{"compound": "SrMn2CrF8", "space_group": "Cmmm", "method": "r²SCAN+U", "electron effective mass m* [m0]": 0.64}
{"compound": "TlBe2F5", "space_group": "C2/c", "system": "holes", "method": "HSE06 + spin-orbit coupling", "max. power factor/τ (T = 300 K) [×10¹⁰ W/(m K² s)]": 25, "max. power factor/τ (T = 600 K) [×10¹⁰ W/(m K² s)]": 37, "max. power factor/τ (T = 900 K) [×10¹⁰ W/(m K² s)]": 42}
{"compound": "InSe2", "space_group": "C2/m", "system": "(001) surface", "method": "r²SCAN", "remark": "on (001), C next to In, H to In and Se", "CH4 dissociation barrier starting from the gas-phase molecule at the r2SCAN level [eV]": 2.631, "CH4 dissociation TS energy (r2SCAN) [eV]": 2.63}
{"compound": "Sr2Sn(Se4)(OH)6·6H2O", "space_group": "P-1", "method": "r²SCAN + spin-orbit coupling", "remark": "The undoped crystal's own electrons and holes change the coefficient by 10 μV/K or more up to 10¹⁸ per cm³ at 600 K and up to 10¹⁹ at 900 K, and the second set's often at heavier doping and lower temperature too. Those values, of which some even have their sign reversed, hang on the gap, and on giving electrons and holes the same relaxation time. r2SCAN usually makes a gap too narrow. HSE06 gives these bands a gap of 1.45 eV", "ratio of electrical conductivity to relaxation time at 600 K without doping [×10¹⁸ per Ω m s]": 0.0052, "ratio of electrical conductivity to relaxation time at 900 K without doping [×10¹⁸ per Ω m s]": 0.11}
{"compound": "AuZnGa", "space_group": "F-43m", "method": "r²SCAN", "bulk modulus B [GPa]": 98}
{"compound": "MgCdTe2", "space_group": "I-42d", "method": "r²SCAN+rVV10", "dω_max/dP [cm-1/GPa]": 9.9, "mode Grüneisen parameter of the highest-frequency phonon": 1.52, "minimum mode Grüneisen parameter γ_min (ω ≥ 50 cm-1)": -1.2, "bulk modulus of elasticity [GPa]": 40}
{"compound": "Li2CeP2", "space_group": "P-3m1", "system": "holes", "method": "r²SCAN + spin-orbit coupling", "remark": "The undoped crystal's own electrons and holes change the coefficient by 10 μV/K or more up to 10¹⁸ per cm³ at 600 K and up to 10¹⁹ at 900 K, and the second set's often at heavier doping and lower temperature too. Those values hang on the gap, and on giving electrons and holes the same relaxation time. r2SCAN usually makes a gap too narrow. HSE06 gives these bands a gap of 1.36 eV", "max. power factor/τ (T = 300 K) [×10¹⁰ W/(m K² s)]": 39, "max. power factor/τ (T = 600 K) [×10¹⁰ W/(m K² s)]": 86, "max. power factor/τ (T = 900 K) [×10¹⁰ W/(m K² s)]": 110}
{"compound": "ScInS3", "space_group": "Cmc2_1", "system": "hole self-trapping", "method": "r²SCAN+rVV10", "remark": "no self-trapped carrier was found", "trapping energy [eV]": 0.00}
{"compound": "CaRu4Sn6", "space_group": "I-42m", "system": "neutral Vac(Ru) defect, Ru-rich conditions", "method": "r²SCAN", "formation enthalpy [eV]": 0.5}
{"compound": "ThRhSn", "space_group": "P-62m", "method": "r²SCAN", "plasma energy ħω_p [eV]": 2.1, "⟨v_F²⟩^(1/2) [×10⁶ m/s]": 0.42, "total DOS at the Fermi level (both spins) [per eV per atom]": 0.23, "electron-phonon interaction constant λel-ph": 0.20, "transport electron-phonon coupling constant": 0.19, "median phonon energy weighted by α_tr²F(ω)/ω [meV]": 9.6}
{"compound": "Ti2CoGa3", "space_group": "P63/mmc", "method": "r²SCAN", "reflectivity at 450 nm [%]": 49, "reflectivity at 550 nm [%]": 53, "reflectivity at 633 nm [%]": 54, "reflectivity at 650 nm [%]": 53}
{"compound": "Ti2NbSi", "space_group": "Cmcm", "method": "r²SCAN", "orbital-resolved DOS at EF for Ti 3d (eV⁻¹ per Ti atom)": 0.88, "orbital-resolved DOS at EF for Nb 4d (eV⁻¹ per Nb atom)": 0.63, "orbital-resolved DOS at EF for Si 3p (eV⁻¹ per Si atom)": 0.096}
{"compound": "LiYAl4", "space_group": "P-3m1", "method": "WC", "remark": "doubtful: it includes the strain energy of another functional's geometry", "E_form [eV/atom]": -0.3}
{"compound": "V3Mo", "system": "thin (100)-oriented layer, slab thickness ca. 9 Å, Miller indices {100} in the underlying cubic lattice, Cr substitution at the outermost V positions", "method": "GGA-PBEsol", "DOS within ~0.2 eV of EF [states/eV per atom]": 0.982, "electron spin polarization in an energy window around EF [%]": 23.14, "highest spin moment of any atom [μ_B]": 2.219}
{"compound": "SbF5 (antimony(V) fluoride)", "space_group": "I4/m", "method": "r²SCAN+rVV10", "cell volume per atom [Å³/atom]": 13}
{"compound": "Y-doped SiO2 glass (15 cation % Y)", "method": "a learned potential", "mass density (ρ) [g/cm³]": 2.548, "atomic number density [atoms/nm³]": 66.012, "coordination number averaged over all cations": 4.290}
{"compound": "Sr2CaO3", "space_group": "P-3m1", "system": "H(i) defect, optimal growth conditions for forming the defect", "method": "r²SCAN with HSE06 band edges", "energy of formation for net charge +1 with the electron chemical potential at the VBM [eV]": -1.44, "energy of formation for net charge -1 with the electron chemical potential at the VBM [eV]": 5.51}
{"compound": "Lu2ScInO", "space_group": "P4/mmm", "system": "cell parameters taken from Y2ScInO", "method": "HSE06", "DOS within ~0.2 eV of EF [states/eV per atom]": 0.670}
{"compound": "Ca3SeS2", "space_group": "Immm", "method": "r²SCAN", "elastic constant C44 [GPa]": 33.6, "elastic constant C55 [GPa]": 53.0, "elastic constant C66 [GPa]": 33.8}
{"compound": "KCuO2", "space_group": "Cmcm", "method": "HSE06", "calculated Eg [eV]": 3.0}
{"compound": "V4CP2N", "space_group": "P-3m1", "method": "PBEsol+DMFT", "largest paramagnetic-state d-shell local moment at long times [μ_B]": 0.235, "maximum equal-time d-shell moment [μ_B]": 1.821}
{"compound": "Cs2Ac2USe6", "space_group": "C2/m", "method": "r²SCAN+rVV10", "hole effective density of states (Nv) at 300 K [cm⁻³]": 3.7e+20, "VB1–VB2 splitting in the spin channel of the VBM [eV]": 0.05, "depth of the opposite-spin valence-band top below the VBM [eV]": 1.05}
{"compound": "Rb2Na3H5", "space_group": "C2/m", "method": "r²SCAN", "hull distance [meV atom⁻¹]": 21, "cohesion energy [eV/atom]": 1.89, "calculated density [g/cm³]": 2.17}
{"compound": "double perovskite Ca2InTaO6", "system": "T = 600 K", "method": "r²SCAN", "κ_lat [W/mK]": 2.8, "isotope-pure lattice thermal conductivity (LTC) [W/mK]": 2.8, "lattice thermal conductivity of a polycrystal with 100 nm grains [W/mK]": 2.4, "thermal diffusivity due to phonons [mm²/s]": 0.89, "isochoric volumetric heat capacity [MJ/(m³ K)]": 3.11, "mode-heat-capacity-weighted average anharmonic linewidth as a percentage of frequency": 5.7}
{"compound": "tetragonal bismuth oxyiodide (001) with a NaCl-type ThGe (100) overlayer", "method": "r²SCAN+rVV10", "shortest distance across the interface [angstrom]": 3.34}
{"compound": "ZnSc2SnN4", "space_group": "Pm", "method": "GGA-PBEsol", "remark": "doubtful", "direction-averaged optical dielectric constant": 7.283, "directionally averaged long-wavelength refractive index": 2.699}
{"compound": "Ta3Mo3N4", "space_group": "P4mm", "method": "r²SCAN", "remark": "metallic, and in good metals electrons carry most of the heat", "Pugh's ductility index (B/G)": 1.85, "vl [km s⁻¹]": 6.69, "transverse sound velocity [km s⁻¹]": 3.75, "vm [km s⁻¹]": 4.17, "Debye temp. [K]": 549, "lower limit of lattice thermal conductivity [W/mK]": 1.5}
{"compound": "MnSbO4", "space_group": "Cmmm", "system": "T = 600 K", "method": "r²SCAN+U", "κ_lat (a axis) [W/mK]": 15, "lattice thermal conductivity along the b axis [W/mK]": 5.4, "c-axis lattice thermal conductivity [W/mK]": 29}
{"compound": "FePSe", "space_group": "P2_1/c", "system": "conduction electrons", "method": "r²SCAN + spin-orbit coupling", "remark": "The undoped crystal's own electrons and holes change the coefficient by 10 μV/K or more up to 10¹⁸ per cm³ at 300 K, up to 10²⁰ at 600 K and up to 10²⁰ at 900 K, and the second set's often at heavier doping and lower temperature too. Those values, of which some even have their sign reversed, hang on the gap, and on giving electrons and holes the same relaxation time. r2SCAN usually makes a gap too narrow. HSE06 gives these bands a gap of 0.94 eV", "S at carrier concentration 1e+18 cm⁻³ and T = 300 K [uV/K]": -484, "S at carrier concentration 1e+19 cm⁻³ and T = 300 K [uV/K]": -389, "S at carrier concentration 1e+20 cm⁻³ and T = 300 K [uV/K]": -201, "S at carrier concentration 1e+21 cm⁻³ and T = 300 K [uV/K]": -70}
{"compound": "CuPt-ordered InGaSb2", "space_group": "R3m", "method": "r²SCAN+rVV10", "Re(ε) at 633 nm": 13, "imaginary part of the dielectric function at 633 nm": 14}
{"compound": "Sr3Al3Si2SbO14", "space_group": "P321", "system": "-1.5% biaxial strain in the (0001) plane", "method": "HSE06+BSE", "Eb^exc of the direct-exciton ground state [eV]": 1.066, "spectral position of the lowest-energy bright exciton [eV]": 5.094, "589 nm refractive index with excitonic contributions included": 1.797}
{"compound": "Ni6Ag2Co3CuSn4", "space_group": "Cm", "method": "PET-OMat-S (machine-learned potential)", "GH [GPa]": 42.24, "Young's modulus (Voigt–Reuss–Hill average) [GPa]": 114.9, "ω_max(Γ) of the simulation cell [cm⁻¹]": 231.8, "mixing enthalpy with respect to Pm Ni3AgCu2Sn2 and Pm Ni3AgCo2Sn2 [meV atom⁻¹]": 9.430, "ν_VRH": 0.360, "longitudinal wave velocity of the polycrystalline aggregate [km s⁻¹]": 4.502}